hexagonal La2O3, point defect O_i by PBE0 (remark: the host may rearrange around O_i(+2)) -> (2+/0) transition level above the valence band 1.20 eV
amorphous LaAlO3, Zr on Al's site, mean over sites by hybrid DFT (HSE06) (remark: this method failed its lab check; a learned potential made the glass) -> (+/0) donor level above the valence band 4.44 eV, (+/0) donor level below the conduction band 0.83 eV, (0/−) acceptor level above the valence band 4.98 eV, (0/−) acceptor level below the conduction band 0.29 eV